First-principles data

formula	symmetry	case	functional	remark	E_vac − E_VBM [eV]
LaAsS₃ (010) surface	Pna2₁	S-terminated, with 2 S beneath, from the bulk band edges	HSE06 hybrid DFT	-	6.03
RbGeO6I	P312	(11-20) surface, 5.1 Å film	DFT-LDA	-	5.92
ScYO₃ (101) surface	Ibca	YO₂-terminated, with O beneath, from the bulk band edges	HSE06 hybrid DFT	-	6.11
AlInS₂ (010) surface	Ima2	t_film = 9.0 Å	HISS	-	6.25
Pt₃Te₈ (0001) surface	R3̄	t_film = 3.6 Å	r2SCAN+SOC	-	4.07
marcasite-type RuTe₂ (010) surface	-	Te-terminated, with Ru beneath, from the bulk band edges	HSE06 hybrid DFT	-	4.79
PdS₂Cl₆ (001) surface	P1̄	-	r2SCAN+rVV10	-	6.04
SrSiS₃ (100) surface	C2/m	Sr-terminated, with 2 S beneath, from the bulk band edges	r2SCAN meta-GGA	-	6.20
C₄H₈Li₂O₈ (012) surface	P1̄	CHO₂-terminated, with LiC₂H₃O beneath, from the bulk band edges	r2SCAN+rVV10	-	7.29
MnPr₂BaS₅ (001) surface	I4/mcm	terminated by a half-occupied layer of S, with Pr₂S beneath, from the bulk band edges	r2SCAN meta-GGA	4f levels left out	6.07
Zr₂CN₄ (011) surface	Immm	-	r2SCAN meta-GGA	-	5.39
GaInAsP (112̄0) surface	R3m	GaInAsP-terminated, with GaInAsP beneath, from the bulk band edges	HSE06 hybrid DFT	-	5.03
Zn₄B₆O₁₃ (110) surface	I4̄3m	terminated by a half-occupied layer of Zn, with 3 O beneath, from the bulk band edges	r2SCAN meta-GGA	-	7.79
Ga₃BN₃P (112̄0) surface	P3m1	t_film = 7.9 Å	vdW-DF2	-	5.56
SnPbTe₂ (110) surface	P4/mmm	-	r2SCAN+rVV10	-	4.16
antifluorite Mg₂Si (111) surface	-	Mg-terminated, with Si beneath, from the bulk band edges	r2SCAN meta-GGA	-	3.24